We ran optB86b-vdW on C (R-3m) and found that its cell volume V (hexagonal axes, 12 atoms) is 108.2 Å³ and its volume per atom is 9.013 Å³.
We ran r2SCAN+D4 on Hg3Bi2Sb2 (R3m) and found that its cell volume (hexagonal axes) is 639.2 Å³ and its number of formula units Z is 3.
When MoReS4 (Cm) is calculated with PBE+D3(BJ), the conventional cell volume (Z = 2) is 203.9 Å³ and the volume per atom is 16.99 Å³.
When TaNi (P4/nmm) is calculated with PBEsol, the cell volume (4 atoms) is 56.29 Å³.
We ran PBEsol on SnAu (Pm-3m) and found that its unit cell volume (2 atoms) is 42.25 Å³.
We ran PBEsol on Ge5Si3 (P-4m2) and found that its unit cell volume is 174.5 Å³ and its number of formula units Z is 1.
We ran r²SCAN on KCuNb2O6 (C2/m) and found that its volume of the unit cell (40 atoms) is 600.4 Å³.
We ran r²SCAN on Ni5Al2 (Cccm) and found that its cell volume (Z = 4) is 321.4 Å³ and its volume per atom is 11.48 Å³.